Simulation summary

[PBE+U] Mg6MnZnO8 (No. 123) (remark: other calculations of this phase find no net moment): magnetic moment = 4.99 μB per formula unit
[DFT (r2SCAN)] Zn2Be2SeS3 (Pmn21): magnetic moment = 0.00 μB per formula unit
[DFT (r2SCAN)] Fe3Co4Zn (No. 123): magnetic moment = 14.60 μB per formula unit
[DFT (r2SCAN)] Ru4Zn2SnGe (P4/mmm): magnetic moment = 1.03 μB per formula unit
[r²SCANh] Be16Si16SbAs15P16 (No. 1): magnetic moment = 0.00 μB per formula unit
[LDA+U] K2UF6 (P-62m) (remark: other calculations of this phase find no net moment): magnetic moment = 2.00 μB per formula unit
[DFT (r2SCAN)] Co11Pb3Si2 (No. 123) (remark: another spin order may be lower): magnetic moment = 15.18 μB per formula unit
[DFT (PBEsol)] WC-type ZrSe: magnetic moment = 0.00 μB per formula unit
[MS-B86bl] Mg2CoPN4 (No. 121): magnetic moment = 0.00 μB per formula unit
[hybrid DFT (HSE06)] MgNb2O6 (magnesium niobate) (No. 15): magnetic moment = 0.00 μB per formula unit
[DFT (r2SCAN)] K3Ca2MnBi3 (No. 129): magnetic moment = 0.00 μB per formula unit
[r²SCAN+rVV10] In2SiO3 (No. 36): magnetic moment = 0.00 μB per formula unit
[DFT (r2SCAN)] Cr2AlB2 (Cmmm): magnetic moment = 0.00 μB per formula unit
[optB88-vdW] NaOsOCl4 (No. 12) (remark: doubtful): magnetic moment = 0.11 μB per formula unit
[DFT (r2SCAN)] MgBe4Ga2Si2N8 (P2/c): magnetic moment = 0.00 μB per formula unit
[HSE06+D3] NbS3-I (P-1): magnetic moment = 0.00 μB per formula unit